Calculated properties

Calculations on HgInMg$_4$ [Amm2, #38] with phonons alone in PBEsol, at 300 K yield an electron λ$_{mfp}$(300 K) of 12.7 nm.
With r2SCAN+rVV10, we obtain for ZnIBr [I212121] an energy relative to competing phases of 7 meV atom⁻¹.